HSE06 predicts that Mg₄Ni₃Ga₂O₁₀ (P1̄) has a volume of the unit cell of 181.5 Å³ and a number of formula units Z of 1.